Calculated properties

| Crystal | Space group | System | Method | Calculated smallest valence-to-conduction band gap at the same k-point [eV] |
|---|---|---|---|---|
| Al2PAs | P-4m2 | -1.2% uniaxial strain along [001] | HSE06 hybrid DFT | 2.078 |